| Formula | Space group | Functional | Result | measured |
|---|---|---|---|---|
| CoNiP | #216 | DFT (r2SCAN) | shear modulus 100 GPa; Young's modulus 257 GPa; Poisson ratio 0.29; density 7.18 g/cm³; hydrostatic bulk modulus 201 GPa; universal anisotropy index 0.00 | - |
| Mn$_{2}$Si | #71 | DFT (r2SCAN) | shear modulus 67.3 GPa; Young's modulus 161 GPa; Poisson ratio 0.20; density 6.02 g/cm³; hydrostatic bulk modulus 88.0 GPa; universal anisotropy index 0.49 | Mn2Si (phase not stated): density = 6.2 g/cm³ (288 K) |
| Li$_{4}$Fe$_{3}$CoAs$_{4}$ | #111 | DFT (r2SCAN) | shear modulus 37 GPa; Young's modulus 90 GPa | - |
| Ta$_{3}$Ga$_{2}$N | #213 | DFT (r2SCAN) | shear modulus 113 GPa; Young's modulus 291 GPa; Poisson ratio 0.29; density 13.6 g/cm³; hydrostatic bulk modulus 228 GPa; universal anisotropy index 0.06 | - |
| La$_{2}$AuZnGe$_{2}$ | #25 | DFT (r2SCAN) | shear modulus 49.6 GPa; Young's modulus 124 GPa; Poisson ratio 0.25; density 7.99 g/cm³; hydrostatic bulk modulus 80.1 GPa; universal anisotropy index 0.12 | - |
| C$_{5}$H$_{4}$CaN$_{2}$O$_{5}$ | #14 | r2SCAN+rVV10 | shear modulus 20.4 GPa; Young's modulus 53.4 GPa; Poisson ratio 0.31; density 2.18 g/cm³; hydrostatic bulk modulus 41.3 GPa; universal anisotropy index 2.5 | - |
| Ag$_{3}$BiS$_{3}$ | #161 | DFT (r2SCAN) | shear modulus 10.0 GPa; Young's modulus 27.3 GPa; Poisson ratio 0.36; density 6.54 g/cm³; hydrostatic bulk modulus 30.6 GPa; universal anisotropy index 0.49 | - |
| Li3GaGeO5 | Pna21 | DFT (r2SCAN) | shear modulus 47.2 GPa; Young's modulus 119 GPa; Poisson ratio 0.26; density 3.81 g/cm³; hydrostatic bulk modulus 84.0 GPa; universal anisotropy index 0.04 | - |